First-principles data

formula & symmetry & functional & elastic shear modulus [GPa] & elastic modulus [GPa] & negative ratio of transverse to axial strain & ρ [g/cm^3] & K [GPa] & universal elastic anisotropy index \\
\hline
SrNi3Zn2 & P6/mmm & r2SCAN & 53.6 & 137 & 0.28 & 7.12 & 104 & 0.09 \\